Computed values

ZrPtO₄ (Cmmm, orthorhombic); a fit to the RPA's screening (on r2SCAN's bands); reciprocal screening length 1.43 Å⁻¹
amorphous Co₇₆Zr₁₉Cr₅ alloy (at.%); r2SCAN (remark: a learned potential made the glass); ρ 8.202 g/cc; formation energy 0.008 eV per atom
CdHgSeS (R3m, rhombohedral); r2SCAN+SOC (remark: The undoped crystal's own electrons and holes change the coefficient by 10 μV/K or more up to 10¹⁸ per cm³ at 300 K, up to 10¹⁹ at 600 K and up to 10²⁰ at 900 K, and the second set's often at heavier doping and lower temperature too. Those values, of which some even have their sign reversed, hang on the gap, and on giving electrons and holes the same relaxation time. r2SCAN usually makes a gap too narrow. HSE06 gives these bands a gap of 0.58 eV); intrinsic carrier concentration at room temperature 1e+17 per cm³; intrinsic carrier concentration at 600 K 1.4e+18 per cm³; intrinsic carrier concentration at 900 K 4.9e+18 per cm³
C₁₀H₁₀Cl₂N₂Pd (C2/c, monoclinic); r2SCAN+rVV10; principal EFG component Vzz at the Cl site 18.3 ×10²¹ V/m²; asymmetry parameter of the electric field gradient at Cl 0.15; Cl NQCC (absolute value) 36.2 MHz; highest Cl NQR frequency 18.2 MHz
cadmium cyanamide (I4̄2d, tetragonal), (100)-plane biaxial strain: -0.75%; r2SCAN (remark: without LO-TO splitting); highest phonon wavenumber at q = 0 (without LO–TO splitting) 2078 cm-1
rubidium disulfide (P6̄2m, hexagonal); r2SCAN+rVV10; square root of the c-axis mean-square displacement (MSD) of Rb at 298 K 0.171 angstrom; root mean square atomic displacement (Rb, ⊥ c, 298 K) 0.154 angstrom; square root of the c-axis mean-square displacement (MSD) of S at 298 K 0.149 angstrom; root mean square atomic displacement (S, ⊥ c, 298 K) 0.161 angstrom
PtSiSb (Pbca, orthorhombic), negative charge carriers (e⁻); r2SCAN+SOC (remark: The undoped crystal's own electrons and holes change the coefficient by 10 μV/K or more up to 10¹⁸ per cm³ at 300 K, up to 10²⁰ at 600 K and up to 10²⁰ at 900 K, and the second set's often at heavier doping and lower temperature too. Those values, of which some even have their sign reversed, hang on the gap, and on giving electrons and holes the same relaxation time. HSE06 gives these bands a gap of 0.40 eV); peak thermoelectric power factor per relaxation time at room temperature for a thermopower magnitude of 100 μV/K or more 5.5 ×10¹⁰ W/(m K² s); peak thermoelectric power factor per relaxation time at 600 K for a thermopower magnitude of 100 μV/K or more 23 ×10¹⁰ W/(m K² s)
Y3SnN (Cmcm); r2SCAN; mean Bader charge on yttrium atoms 1.39 e; mean Bader charge on tin atoms -2.10 e; mean Bader charge on nitrogen atoms -2.07 e
InPt₉Cr₂ (P4/mmm, tetragonal); r2SCAN; shortest Pt–Pt bond length 2.74 angstrom; Cr–Pt nearest-neighbor distance 2.75 angstrom; Pt–In nearest-neighbor distance 2.78 angstrom
AlPdAu₂ (Fmmm, orthorhombic); r2SCAN; resistivity–mean free path product along the worst axis 15.9 ×10⁻¹⁶ Ω m²
IrP₃O₉ (P1̄, triclinic); r2SCAN; r²SCAN bandgap excluding SOC 2.77 eV
InCdY₂ (Fm3̄m, cubic); r2SCAN; modulus of rigidity 33 GPa; tensile modulus 85 GPa